Computed values

We ran r2SCAN+rVV10 shifted to the HSE06 gap on C13H20O2 in Cc and found that its refractive index n at 37° from [100] (λ = 589 nm) is 1.59, its RI at 589 nm (along b) is 1.61 and its RI at 589 nm (43° from the c axis) is 1.67.
We ran r2SCAN+rVV10 shifted to the HSE06 gap on potassium tetraiodopalladate in I4/mmm, tetragonal and found that its ordinary-ray index of refraction at a wavelength of 589 nm is 2.33 and its refractive index n in the crystallographic c direction at λ = 589 nm is 1.78.